First-principles data

MnCo2Al4 [R-3m], (0001) surface, ending in Al over Co by r2SCAN -> surface energy 1.92 J m-2
Hf2InN [P63/mmc], (20-21) surface by r2SCAN -> surface energy 1.63 J m-2
chalcopyrite AgAlSe2, (101) facet by r²SCAN+rVV10 -> surface energy 0.54 J m-2
cubic AgF6P [Fm-3m], (210) facet by r2SCAN -> surface energy 0.14 J m-2
ScPd7 [Fm-3m], (331) surface by r2SCAN -> surface energy 1.75 J m-2
orthorhombic NiSiY [Pnma], (001) facet, Y-terminated, with NiSi beneath by r2SCAN -> surface energy 1.83 J m-2
monoclinic Mo4S7 [Pm], (001) facet by r²SCAN+rVV10 -> surface energy 0.17 J m-2
Na5GaGe2 [P21/m], (010) surface by r2SCAN -> surface energy 0.33 J m-2
Au2Ga2Sb [P63/mmc], (0001) surface, 19.2 Å film by r²SCAN+SOC -> surface energy 0.67 J m-2
Ni9Sn [Cmmm], (010) surface by r2SCAN -> surface energy 1.73 J m-2
Mg2ZnSeS2 [Cmc21], (310) surface by r²SCAN+rVV10 -> surface energy 0.63 J m-2
orthorhombic B4MgY [Cmmm], (131) facet by r2SCAN -> surface energy 1.90 J m-2
tetragonal Au3Pt [P4/mmm], (110) facet, 8.1 Å thick layer by EAM (force field) -> surface energy 0.69 J m-2
CeIr2 [Fd-3m], (110) surface, ending in half a plane of Ir over CeIr by r2SCAN -> surface energy 1.84 J m-2
orthorhombic B2NbTa2 [Cmmm], (110) facet by r2SCAN -> surface energy 3.49 J m-2
tetragonal Ta2W [I4/mmm], (001) facet, 19.5 Å thick layer by mBEEF (remark: doubtful: it includes the strain energy of another functional's geometry) -> surface energy 2.77 J m-2
Ca2ZnSi2O7 [P-421m], (100) surface, ending in O over Ca by r2SCAN -> surface energy 1.24 J m-2
CaSi10N14 [P3m1], (0001) surface by r2SCAN (remark: may be polar) -> surface energy 1.67 J m-2
hexagonal Ge2Ni3Sr [P63/mmc], (10-13) facet, non-spin-polarized by r2SCAN -> surface energy 1.29 J m-2
monoclinic Al4Gd4O11 [Pm], (121) facet by r2SCAN -> surface energy 1.47 J m-2
Hg3Zn7Si10As20 [C2], (110) surface by r2SCAN (remark: may be polar) -> surface energy 0.78 J m-2
monoclinic Al3As3Ga3PSb2 [Cm], (010) facet, 6.1 Å thick layer by PBEsol+D3 (remark: doubtful: it includes the strain energy of another functional's geometry) -> surface energy 0.90 J m-2
hexagonal Ca3Na5Pd [P-62m], (21-30) facet by r2SCAN -> surface energy 0.29 J m-2
orthorhombic GaLa6Mg5 [Cmmm], (010) facet, Mg-terminated, with Mg and 2 La beneath by r2SCAN -> surface energy 0.79 J m-2
orthorhombic Ca2CuInRh [Imm2], (010) facet, Ca-terminated, with RhCuIn beneath by r2SCAN -> surface energy 0.75 J m-2
CdAlBS4 [I-4], (100) surface by r²SCAN+rVV10 -> surface energy 0.60 J m-2
orthorhombic B2HfOsReTa2 [Amm2], (015) facet by r2SCAN -> surface energy 3.26 J m-2
monoclinic Cd5S2SeTe2 [Cm], (010) facet, 8.7 Å thick layer by PBEsol -> surface energy 0.30 J m-2
hexagonal BCo4Y [P6/mmm], (0001) facet by r2SCAN -> surface energy 2.12 J m-2
hexagonal B4Sc3Si [P-6m2], (10-13) facet by r2SCAN -> surface energy 1.91 J m-2
triclinic Ca3Fe2O12Re2 [P1], (010) facet by r2SCAN -> surface energy 0.92 J m-2
tetragonal BaGaNdO4 [I4mm], (112) facet by r2SCAN -> surface energy 1.14 J m-2